DFT results

We ran DFT (r2SCAN) on O6Y3Zr (R-3) and found that its energy of formation is -3.68 eV per atom.

We ran HSE06 with spin–orbit coupling on holes in Al2O3 (C2/m) and found that its Seebeck coefficient at 900 K (doping 1e+18 per cm³) is 790 μV/K, its Seebeck coefficient at 900 K (doping 1e+19 per cm³) is 592 μV/K, its Seebeck coefficient at 900 K (doping 1e+20 per cm³) is 392 μV/K and its Seebeck coefficient at 900 K (doping 1e+21 per cm³) is 188 μV/K.

When GdO9V3 (C2/c) is calculated with r2SCAN+rVV10 (remark: the magnetic order is undecided), the net moment is 0.54 μB per atom.

We ran r2SCAN+U on CeCl6KSr (P-31c) and found that its volume is 34.5 Å³ per atom.

We ran hybrid DFT (HSE06) on HfSnO4 (P2/c) and found that its theoretical least direct gap is 5.31 eV, its theoretical band gap with spin-orbit coupling is 5.27 eV, its density is 8.29 g/cm³ and its energy above competing phases is 28 meV/atom.

We ran DFT (r2SCAN) on ordered Mg1.5Zn1.5Ga4 (Immm) and found that its colour CIELAB (L*) is 90, its colour CIELAB (a*) is 0.00, its colour CIELAB (b*) is -1 and its colour CIELAB (C*) is 1.

When Cu2MnGaTe4 (I-42m) is calculated with r2SCAN+rVV10, the rms displacement at 298 K (Te, c) is 0.116 Å and the rms displacement at 298 K (Te, perpendicular to c) is 0.117 Å.

When NaO6Sr2W (P2_1/c) is calculated with DFT (r2SCAN), the nearest neighbours (W–O) is 1.91 Å, the nearest neighbours (Na–O) is 2.30 Å and the nearest neighbours (Sr–O) is 2.49 Å.

We ran r2SCAN+rVV10 on Br10Pr6Ru (P-1) and found that its energy of formation is -1.80 eV per atom.

We ran DFT (r2SCAN) on MnFeCo2 (P4/mmm) and found that its elastic constant (C11) is 381 GPa, its elastic constant (C12) is 89.2 GPa, its elastic constant (C13) is 143 GPa, its elastic constant (C33) is 329 GPa, its elastic constant (C44) is 154 GPa and its elastic constant (C66) is 91.7 GPa.

When Ag5CsTe3 (P4_2/mnm) is calculated with r2SCAN+rVV10, the electron mass (in the ab plane) is 0.23 m_e and the electron mass (along c) is 0.59 m_e.

When Al2O5Sr2 (Ima2) is calculated with DFT (r2SCAN), the mean electron mass is 0.51 electron masses.

When CeNiP (P6_3/mmc) is calculated with DFT (r2SCAN), the permittivity at 633 nm (ε1) is 4.5 and the permittivity at 633 nm (ε2) is 16.

We ran r2SCAN+U on Co2Mn3O8 (Pmn2_1) and found that its vibrational free energy (50 K) is 76 meV/atom, its vibrational free energy (100 K) is 76 meV/atom, its vibrational free energy (200 K) is 70 meV/atom, its vibrational free energy (298 K) is 57 meV/atom, its vibrational free energy (600 K) is -14 meV/atom and its vibrational free energy (1000 K) is -164 meV/atom.

When Ag5Zn4Ga2 (C2/m) is calculated with DFT (r2SCAN), the mean Bader charge (Ag) is -0.20 e, the mean Bader charge (Zn) is 0.22 e and the mean Bader charge (Ga) is 0.06 e.

We ran hybrid DFT (HSE06) on CsMnZrS3 (Cmcm) and found that its theoretical band gap is 0.00 eV.

When a chlorine atom occupying an oxygen lattice site in BaH2O4Sn2 (P2_1/m) (position 2e, fractional coordinates 0.53, 0.25, 0.36, with the crystal's decomposition phases as atomic reservoirs) is calculated with r2SCAN+rVV10 with HSE06 band edges, the formation energy with Fermi level at valence band top (charge 0) is 2.51 eV and the formation energy with Fermi level at valence band top (charge -1) is 3.75 eV.

We ran GAM on Ti6Nb2Pd3Pt (I4mm) and found that its energy of formation is -0.30 eV per atom.

When CeCmZr2O7 (Imma) is calculated with r2SCAN+U, the sizes of spin moments (with spin-orbit coupling, Ce) is 0.92 μB and the sizes of spin moments (with spin-orbit coupling, Cm) is 6.19 μB.

When H8Yb3 (P-31m) is calculated with DFT (r2SCAN), the states at Fermi level with spin-orbit coupling is 1.06 per eV per atom.

We ran DFT (r2SCAN) on the (101) surface of CuMg2AlSe4 (I-42m) (ending in half a plane of Cu over Se) and found that its tensile surface stress averaged over directions is -0.1 N/m.

When GaInSe3 (P6_3/mmc) is calculated with MACE-MPA-0 (machine-learned potential), the bulk modulus is 54 GPa.

When electrons in BaCuP (P63/mmc) is calculated with r2SCAN with spin–orbit coupling (remark: The undoped crystal's own electrons and holes change the coefficient by 10 μV/K or more up to 10²⁰ per cm³ at 300 K, up to 10²¹ at 600 K and up to 10²¹ at 900 K, and the second set's often at heavier doping and lower temperature too. Those values, of which some even have their sign reversed, hang on the overlap, and on giving electrons and holes the same relaxation time. r2SCAN can close a real gap. HSE06 gives these bands no gap), the Seebeck coefficient at 900 K (doping 1e+19 per cm³) is 1 μV/K, the Seebeck coefficient at 900 K (doping 1e+20 per cm³) is -5 μV/K and the Seebeck coefficient at 900 K (doping 1e+21 per cm³) is -45 μV/K.

When GdMnGe2O7 (Cmme) is calculated with r2SCAN+U, the electron mass (along c) is 4.9 m_e, the electron mass (along a) is 24 m_e and the electron mass (along b) is 44 m_e.

When Mg2PdRh2Sc5 (P4/mbm) is calculated with DFT (r2SCAN), the absorption of a small sphere in water (400 to 700 nm) is 21 μm²/μm³ and the absorption of a small sphere in water (700 to 1350 nm) is 5.7 μm²/μm³.

When Cu2Si (I4_1/amd) is calculated with DFT (r2SCAN), the states at the Fermi level per eV per atom of its element (Cu 3d) is 0.091 and the states at the Fermi level per eV per atom of its element (Si 3p) is 0.30.

When Fm-3m Pd(111) on P-1 In4Sn3O12(001) is calculated with r2SCAN+rVV10 (remark: this method failed a lab check: work of separation), the work of separation is 1.56 J/m².

When ClCsF6 (R-3) ((0001) biaxial strain, ε = -1.6%) is calculated with DFT (r2SCAN), the volume is 16.8 Å³ per atom.

We ran DFT (r2SCAN) on Mn3RhTi4 (Pmmm) and found that its mean interband ε2 from 800 to 2500 nm is 39.

When ORb2Sb2Sc2 (I4/mmm) is calculated with DFT (r2SCAN), the r2SCAN gap without the coupling is 0.08 eV.

We ran DFT (r2SCAN) on As2NiZr2 (P6_3/mmc) (remark: without LO-TO splitting) and found that its top optical phonon is 325 cm⁻¹.

We ran DFT (r2SCAN) on LaMoN3 (Ama2) (using the YMoN3 cell parameters) and found that its lowest optical phonon at the zone centre (negative if imaginary) is 36.35 cm⁻¹.